DFT results

Formula & Space group & Case & Theory & Remark & Result & experiment \\
\hline
FeNi2AsO6 & R3 & at 300 K & r²SCAN+U & - & phonon thermal conductivity 15 W/m·K; κ_L (isotopically pure) 15 W/m·K; polycrystalline lattice thermal conductivity (100 nm grain size) 8.3 W/m·K; thermal diffusivity α (lattice only) 4.7 mm²/s; volumetric heat capacity at constant volume 3.16 MJ/(m³ K); heat-capacity-weighted mean anharmonic linewidth relative to frequency (%) 1.3 & - \\
PdCs2I2Br4 & I4/mmm & at 300 K & r²SCAN+rVV10 & - & phonon thermal conductivity 0.45 W/m·K; κ_L (isotopically pure) 0.45 W/m·K; polycrystalline lattice thermal conductivity (100 nm grain size) 0.42 W/m·K; thermal diffusivity α (lattice only) 0.39 mm²/s; volumetric heat capacity at constant volume 1.16 MJ/(m³ K); heat-capacity-weighted mean anharmonic linewidth relative to frequency (%) 6.8 & - \\
SnIn2SrO6 & R-3 & at 300 K & DFT (r2SCAN) & - & phonon thermal conductivity 8.5 W/m·K; κ_L (isotopically pure) 8.6 W/m·K; polycrystalline lattice thermal conductivity (100 nm grain size) 5.1 W/m·K; thermal diffusivity α (lattice only) 4.0 mm²/s; volumetric heat capacity at constant volume 2.12 MJ/(m³ K); heat-capacity-weighted mean anharmonic linewidth relative to frequency (%) 1.5 & - \\
Pd2CaSr7O12 & R32 & at 600 K & DFT (r2SCAN) & - & phonon thermal conductivity 2.2 W/m·K; κ_L (isotopically pure) 2.2 W/m·K; polycrystalline lattice thermal conductivity (100 nm grain size) 1.9 W/m·K; thermal diffusivity α (lattice only) 0.81 mm²/s; volumetric heat capacity at constant volume 2.72 MJ/(m³ K); heat-capacity-weighted mean anharmonic linewidth relative to frequency (%) 3.8 & - \\
Fe8MnZn3O16 & P-4m2 & at 600 K & r²SCAN+U & - & a-axis phonon thermal conductivity κ_ph 8.2 W/m·K; lattice contribution to the b-axis thermal conductivity 8.2 W/m·K; phonon thermal conductivity parallel to c 8.2 W/m·K & - \\
SrBOF3 & P21/c & at 300 K & DFT (r2SCAN) & - & a-axis phonon thermal conductivity κ_ph 1.6 W/m·K; lattice contribution to the b-axis thermal conductivity 1.2 W/m·K; phonon thermal conductivity parallel to c 3.5 W/m·K & - \\
BaLa2PdO5 & P4/mbm & at 300 K & DFT (r2SCAN) & - & a-axis phonon thermal conductivity κ_ph 2.6 W/m·K; lattice contribution to the b-axis thermal conductivity 2.6 W/m·K; phonon thermal conductivity parallel to c 2.6 W/m·K & - \\
Al4CoB2O10 & P21/c & at 300 K & r²SCAN+U & - & a-axis phonon thermal conductivity κ_ph 11 W/m·K; lattice contribution to the b-axis thermal conductivity 14 W/m·K; phonon thermal conductivity parallel to c 10 W/m·K & - \\
double perovskite TmSr2SbO6 & - & at 600 K & DFT (r2SCAN) & - & a-axis phonon thermal conductivity κ_ph 2.0 W/m·K; lattice contribution to the b-axis thermal conductivity 2.0 W/m·K; phonon thermal conductivity parallel to c 2.0 W/m·K & - \\
CdZnS2 & Pna21 & at 300 K & DFT (r2SCAN) & - & a-axis phonon thermal conductivity κ_ph 8.7 W/m·K; lattice contribution to the b-axis thermal conductivity 9.7 W/m·K; phonon thermal conductivity parallel to c 9.7 W/m·K & - \\
AgCd2AlTe4 & I-42m & at 300 K & r²SCAN+rVV10 & - & phonon thermal conductivity 2.1 W/m·K; κ_L (isotopically pure) 2.1 W/m·K; polycrystalline lattice thermal conductivity (100 nm grain size) 1.1 W/m·K; thermal diffusivity α (lattice only) 1.7 mm²/s; volumetric heat capacity at constant volume 1.23 MJ/(m³ K); heat-capacity-weighted mean anharmonic linewidth relative to frequency (%) 2.7 & - \\
SrBa3Si2 & Pmc21 & at 300 K & DFT (r2SCAN) & - & a-axis phonon thermal conductivity κ_ph 0.93 W/m·K; lattice contribution to the b-axis thermal conductivity 0.81 W/m·K; phonon thermal conductivity parallel to c 0.92 W/m·K & - \\
CdO & P63/mmc & at 300 K & DFT (r2SCAN) & - & a-axis phonon thermal conductivity κ_ph 12 W/m·K; lattice contribution to the b-axis thermal conductivity 12 W/m·K; phonon thermal conductivity parallel to c 21 W/m·K & - \\
TaSr3NaO6 & R-3c & at 600 K & DFT (r2SCAN) & - & a-axis phonon thermal conductivity κ_ph 2.1 W/m·K; lattice contribution to the b-axis thermal conductivity 2.1 W/m·K; phonon thermal conductivity parallel to c 2.4 W/m·K & - \\
GaTi3C2 MAX phase & - & at 600 K & DFT (r2SCAN) & metallic, and in good metals electrons carry most of the heat; by r2SCAN, their part is 38 W/(m K) at 300 K; the lattice part leaves out scattering by electrons, so may be too high & a-axis phonon thermal conductivity κ_ph 9.5 W/m·K; lattice contribution to the b-axis thermal conductivity 9.5 W/m·K; phonon thermal conductivity parallel to c 5.0 W/m·K & - \\
FeGeOS & Pca21 & at 300 K & DFT (r2SCAN) & - & a-axis phonon thermal conductivity κ_ph 1.5 W/m·K; lattice contribution to the b-axis thermal conductivity 2.3 W/m·K; phonon thermal conductivity parallel to c 2.7 W/m·K & - \\
CuTl2LiSe4 & I-4 & at 300 K & r²SCAN+rVV10 & - & phonon thermal conductivity 2.8 W/m·K; κ_L (isotopically pure) 2.8 W/m·K; polycrystalline lattice thermal conductivity (100 nm grain size) 1.4 W/m·K; thermal diffusivity α (lattice only) 1.9 mm²/s; volumetric heat capacity at constant volume 1.51 MJ/(m³ K); heat-capacity-weighted mean anharmonic linewidth relative to frequency (%) 2.5 & - \\
Zn4CdTe4S & Imm2 & at 300 K & r²SCAN+rVV10 & - & a-axis phonon thermal conductivity κ_ph 10 W/m·K; lattice contribution to the b-axis thermal conductivity 7.4 W/m·K; phonon thermal conductivity parallel to c 8.1 W/m·K & - \\
Be2TeSe & P-4m2 & at 300 K & DFT (r2SCAN) & - & a-axis phonon thermal conductivity κ_ph 50 W/m·K; lattice contribution to the b-axis thermal conductivity 50 W/m·K; phonon thermal conductivity parallel to c 38 W/m·K & - \\
In4GeS4 & Pa-3 & at 300 K & DFT (r2SCAN) & - & phonon thermal conductivity 4.2 W/m·K; κ_L (isotopically pure) 4.2 W/m·K; polycrystalline lattice thermal conductivity (100 nm grain size) 1.5 W/m·K; thermal diffusivity α (lattice only) 2.8 mm²/s; volumetric heat capacity at constant volume 1.48 MJ/(m³ K); heat-capacity-weighted mean anharmonic linewidth relative to frequency (%) 1.1 & - \\
Ni2ZnO4 & I41/a & at 600 K & r²SCAN+U & - & phonon thermal conductivity 9.5 W/m·K; κ_L (isotopically pure) 9.6 W/m·K; polycrystalline lattice thermal conductivity (100 nm grain size) 6.4 W/m·K; thermal diffusivity α (lattice only) 2.4 mm²/s; volumetric heat capacity at constant volume 3.89 MJ/(m³ K); heat-capacity-weighted mean anharmonic linewidth relative to frequency (%) 2.4 & - \\
Y2NBr2Cl & C2/m & at 600 K & r²SCAN+rVV10 & - & a-axis phonon thermal conductivity κ_ph 0.73 W/m·K; lattice contribution to the b-axis thermal conductivity 3.4 W/m·K; phonon thermal conductivity parallel to c 1.2 W/m·K & - \\
β-MnO2 & P42/mnm & at 300 K & r²SCAN+U & - & a-axis phonon thermal conductivity κ_ph 49 W/m·K; lattice contribution to the b-axis thermal conductivity 49 W/m·K; phonon thermal conductivity parallel to c 94 W/m·K & MnO2 (phase not stated): thermal conductivity = 7.234 W/(m K) (298 K) \\
FeS & Cmme & at 300 K & r²SCAN+rVV10 & - & phonon thermal conductivity 15 W/m·K; κ_L (isotopically pure) 15 W/m·K; polycrystalline lattice thermal conductivity (100 nm grain size) 8.6 W/m·K; thermal diffusivity α (lattice only) 7.3 mm²/s; volumetric heat capacity at constant volume 2.01 MJ/(m³ K); heat-capacity-weighted mean anharmonic linewidth relative to frequency (%) 0.82 & FeS (phase not stated): thermal conductivity = 1.05 W/(m K) \\